First-principles data

With DFT (r2SCAN), we obtain for SrTm2S4 [Pnma] (remark: 4f levels left out) a linear pressure coefficient of Eg of -45.6 meV/GPa, a calculated dE_g/d ln V of 3.12 eV, a calculated V(∂Eg^dir/∂V) of 3.12 eV and a B of 68.5 GPa.
With DFT (r2SCAN), we obtain for Mg2ZrTa3N6 [C2/m] an E_form of -1.38 eV atom⁻¹.
With hybrid DFT (HSE06), we obtain for Ti4Cu3Ni3 [Cmme] (m/n superlattice, m = 2, n = 2) a near-Fermi-level density of states (DOS, window half-width ≈ 0.4 eV) of 0.480 states/eV per atom.
With r²SCAN+U, we obtain for MnSiF6 [R-3] a net magnetization of 0.00 μ_B/atom.
With LAK, we obtain for HfPd2Al [P63/mmc] a calculated band gap Eg of 0.00 eV. In experiments on HfPd2Al (L2_1, Fm-3m), the band gap is 0 eV (a metal, no gap).
Calculations on Sc2Ni12Si7 [P-3] with DFT (r2SCAN) yield an interband ε2 averaged over 800–2500 nm of 45.
Calculations on Y3Ir2Sn3 [Cmcm] with DFT (r2SCAN) yield an E_form of -0.89 eV atom⁻¹.
Calculations on neutral Cs(i) in Cs2ScCoBr6 [P-3m1] (pure-element reservoirs, 30-atom supercell) with AM05 (remark: doubtful: it includes the strain energy of another functional's geometry) yield a defect formation enthalpy ΔHf of 0.30 eV.
With vdW-DF-cx, we obtain for ordered AlTe0.5S0.5 [P4/mmm] a bulk modulus of 63 GPa.
With r²SCAN shifted to the HSE06 gap, we obtain for LiBaBiS3 [Pnma] a RI (long-wavelength limit) of 2.73, an optical dielectric constant of 7.46, an optical constant n at 589 nm of 3.09, a double refraction at long wavelengths of 0.207, a double refraction for 589 nm light of 0.508 and a direct absorption edge (α = 1 μm⁻¹) of 2.35 eV.
With hybrid DFT (HSE06), we obtain for LaLu(CN2)3 [R3c] a calculated band gap Eg of 5.06 eV.
With hybrid DFT (HSE06), we obtain for Li2HfF6 [P-31m] a calculated band gap Eg of 9.90 eV.